- Mn3TiN3 (space group P2/m): r2SCAN total magnetic moment per atom 0.01 Bohr magnetons per atom
- La3NTeSe (space group P2_1/m, no. 11): r2SCAN+rVV10 modulus of elasticity in shear 27.6 GPa, modulus of elasticity in tension 69.5 GPa, transverse contraction ratio 0.26, density 5.81 g/cm³, incompressibility K 46.5 GPa, A_U 1.1